Simulation summary

GGA-PBEsol run on Sc₂Ti₂BiSb in I4mm finished: volume of the conventional unit cell = 250.2 Å³, number of formula units Z = 2
PET-OMat-S (machine-learned potential) run on PbSnSTe in P4/mmm finished: volume of the conventional unit cell (4 atoms) = 121.3 Å³, volume per atom = 30.32 Å³
LDA run on Ga₅Al₂PAs₆ in R3m finished: volume of the conventional unit cell (hexagonal axes, 42 atoms) = 918.7 Å³, volume per atom = 21.87 Å³
r²SCAN run on BaSr₂Cu₃O₆ in P4/mmm finished: volume of the conventional unit cell = 178.4 Å³, number of atoms in the cell = 12